According to r²SCAN, TiPt in Cmcm has a Bader volume averaged over Ti sites of 9.6 Å³ and a Bader volume averaged over Pt sites of 22.6 Å³.
At the r²SCAN+rVV10 level, orthorhombic CsRbAg2I4 in I222, orthorhombic shows a Bader volume averaged over Cs sites of 37.7 Å³, a Bader volume averaged over Rb sites of 30.0 Å³, a Bader volume averaged over Ag sites of 27.0 Å³ and a Bader volume averaged over I sites of 50.3 Å³.
At the r²SCAN+rVV10 level, cubic Mg3InSe4 in P-43m, cubic shows a Bader volume averaged over Mg sites of 7.0 Å³, a Bader volume averaged over In sites of 26.6 Å³ and a Bader volume averaged over Se sites of 43.9 Å³.
At the r²SCAN+U level, Rb2KNp2O7 in P-1 shows a Bader volume averaged over Rb sites of 25.9 Å³, a Bader volume averaged over K sites of 18.2 Å³, a Bader volume averaged over Np sites of 14.6 Å³ and a Bader volume averaged over O sites of 15.7 Å³.
According to r²SCAN, Gd5Tc2O12 in C2/m has a Bader volume averaged over Gd sites of 14.6 Å³, a Bader volume averaged over Tc sites of 9.8 Å³ and a Bader volume averaged over O sites of 13.7 Å³.
At the r²SCAN level, monoclinic V5W5Mo2 in C2/m, monoclinic shows a Bader volume averaged over V sites of 10.8 Å³, a Bader volume averaged over W sites of 18.1 Å³ and a Bader volume averaged over Mo sites of 16.2 Å³.
At the r²SCAN level, Sc2Mg3 in P4/mmm shows a Bader volume averaged over Sc sites of 18.5 Å³ and a Bader volume averaged over Mg sites of 26.2 Å³.
According to r²SCAN+rVV10, cubic Fr2TlScBr6 in Fm-3m, cubic has a Bader volume averaged over Fr sites of 47.3 Å³, a Bader volume averaged over Tl sites of 29.0 Å³, a Bader volume averaged over Sc sites of 10.2 Å³ and a Bader volume averaged over Br sites of 40.8 Å³.
At the r²SCAN level, Ca2Ni3RuSi4 in P-4m2 shows a Bader volume averaged over Ca sites of 12.3 Å³, a Bader volume averaged over Ni sites of 15.4 Å³, a Bader volume averaged over Ru sites of 20.4 Å³ and a Bader volume averaged over Si sites of 15.4 Å³.
At the r²SCAN+U+rVV10 level, trigonal PbMgMnBr6 in P-31c, trigonal shows a Bader volume averaged over Pb sites of 25.5 Å³, a Bader volume averaged over Mg sites of 5.9 Å³, a Bader volume averaged over Mn sites of 12.2 Å³ and a Bader volume averaged over Br sites of 36.8 Å³.
According to r²SCAN, orthorhombic Ru6GaAl5 in Immm, orthorhombic has a Bader volume averaged over Ru sites of 20.6 Å³, a Bader volume averaged over Ga sites of 10.9 Å³ and a Bader volume averaged over Al sites of 5.0 Å³.
At the r²SCAN level, Sc2IrPdIn4 in Amm2 shows a Bader volume averaged over Sc sites of 12.8 Å³, a Bader volume averaged over Ir sites of 26.5 Å³, a Bader volume averaged over Pd sites of 23.1 Å³ and a Bader volume averaged over In sites of 22.2 Å³.
At the r²SCAN level, monoclinic Ni3Pt in C2/m, monoclinic shows a Bader volume averaged over Ni sites of 10.6 Å³ and a Bader volume averaged over Pt sites of 16.3 Å³.
According to r²SCAN+rVV10, Au2SeCl6 in C2/c has a Bader volume averaged over Au sites of 26.0 Å³, a Bader volume averaged over Se sites of 14.0 Å³ and a Bader volume averaged over Cl sites of 27.8 Å³.
According to r²SCAN+U, monoclinic YFeCrO5 in P21/c, monoclinic has a Bader volume averaged over Y sites of 12.2 Å³, a Bader volume averaged over Fe sites of 8.6 Å³, a Bader volume averaged over Cr sites of 6.6 Å³ and a Bader volume averaged over O sites of 12.4 Å³.
According to r²SCAN+rVV10, monoclinic C6H4ClN3O5 in P21/c, monoclinic has a Bader volume averaged over C sites of 8.4 Å³, a Bader volume averaged over H sites of 5.6 Å³, a Bader volume averaged over O sites of 15.6 Å³, a Bader volume averaged over N sites of 9.4 Å³ and a Bader volume averaged over Cl sites of 28.6 Å³.
According to r²SCAN, rhombohedral Au2Sb3 in R-3m, rhombohedral has a Bader volume averaged over Au sites of 23.9 Å³ and a Bader volume averaged over Sb sites of 24.3 Å³.
According to r²SCAN, orthorhombic CsK4GaO4 in Pbca, orthorhombic has a Bader volume averaged over Cs sites of 33.4 Å³, a Bader volume averaged over K sites of 20.3 Å³, a Bader volume averaged over Ga sites of 9.2 Å³ and a Bader volume averaged over O sites of 18.9 Å³.
According to r²SCAN, orthorhombic LaMgPdGa2 in Imm2, orthorhombic has a Bader volume averaged over La sites of 23.4 Å³, a Bader volume averaged over Mg sites of 6.7 Å³, a Bader volume averaged over Pd sites of 27.6 Å³ and a Bader volume averaged over Ga sites of 23.4 Å³.
According to r²SCAN, tetragonal Pd7ZnAs2 in I4/mmm, tetragonal has a Bader volume averaged over Pd sites of 16.8 Å³, a Bader volume averaged over Zn sites of 11.7 Å³ and a Bader volume averaged over As sites of 14.6 Å³.
According to r²SCAN, monoclinic Ca6Pd3Au in P21/m, monoclinic has a Bader volume averaged over Ca sites of 17.2 Å³, a Bader volume averaged over Pd sites of 43.6 Å³ and a Bader volume averaged over Au sites of 41.4 Å³.
According to r²SCAN, monoclinic BaCa4Au2 in P21/m, monoclinic has a Bader volume averaged over Ba sites of 36.6 Å³, a Bader volume averaged over Ca sites of 22.0 Å³ and a Bader volume averaged over Au sites of 56.3 Å³.
According to r²SCAN, tetragonal IrZn3 in I4/mmm, tetragonal has a Bader volume averaged over Ir sites of 19.9 Å³ and a Bader volume averaged over Zn sites of 11.5 Å³.
At the r²SCAN level, tetragonal Sr2Au4SnGe3 in P-4m2, tetragonal shows a Bader volume averaged over Sr sites of 19.1 Å³, a Bader volume averaged over Au sites of 25.9 Å³, a Bader volume averaged over Sn sites of 23.0 Å³ and a Bader volume averaged over Ge sites of 19.6 Å³.